## Ru2PAs in Pmc21
MACE-MPA-0 (machine-learned potential) results
unit cell volume: 117.6 Å³
number of formula units Z: 2

## LaYNb2O8 in C2
DFT-PBE results
cell volume (Z = 2): 322.9 Å³

## Sc4HfPt5 in P4/mmm
DFT-r2SCAN results
cell volume (Z = 1): 179.0 Å³

## cubic Laves phase YCo2 in Fd-3m
DFT-r2SCAN results
cell volume (Z = 8): 369.1 Å³
volume per atom: 15.38 Å³

## stannite MgCu2SnS4
PET-OMAD-S (machine-learned potential) results
cell volume: 323.2 Å³
number of atoms in the cell: 16

## PtTaNbTe6 in Cm
rVV10 results
conventional cell volume: 510.2 Å³
number of atoms in the cell: 18

## PbZn4SSe4 in R3m
DFT-r2SCAN results
cell volume (hexagonal axes, 30 atoms): 737.7 Å³

## AuCu in Pm-3m
DFT (LDA) results
unit-cell volume (2 atoms): 27.89 Å³

## K4CuO4 in I-4
DFT-r2SCAN results
cell volume: 354.1 Å³
number of atoms in the cell: 18

## InNb3O6 in P-62m
DFT-r2SCAN results
conventional cell volume (10 atoms): 157.6 Å³

## MgSc5Cu4Ni2 in Cm
PET-OMat-S (machine-learned potential) results
volume of the conventional unit cell (Z = 2): 395.1 Å³
volume per atom: 16.46 Å³

## ZnIn2Se4 in I-4
r2SCAN+rVV10 results
unit cell volume: 375.1 Å³
number of atoms in the cell: 14